According to DFT-r2SCAN, Tl2GeS in No. 122 has a volume of the unit cell of 485.7 Å³ and a number of formula units Z of 4.
According to DFT-r2SCAN, Ca6Y2O9 in No. 162 has a unit cell volume of 246.7 Å³ and a number of atoms in the cell of 17.
At the AM05 level, hcp niobium metal in No. 194 shows a unit cell volume of 36.13 Å³ and a number of atoms in the cell of 2.
According to AM05, YScV2O8 in No. 82 has a unit cell volume (Z = 2) of 265.6 Å³.